Computed values

r2SCAN+U shifted to the HSE06 gap run on CsRb₂CeF₆ (P2₁/c, #14) finished: onset of direct absorption at 1 per μm = 5.34 eV, calculated onset above band gap = 1.76 eV, onset of direct absorption at 10 per μm = 9.19 eV, direct absorption at 589 nm = 0.00 per μm, efficiency of an ideal solar cell 0.5 μm thick by direct absorption = 0.0 %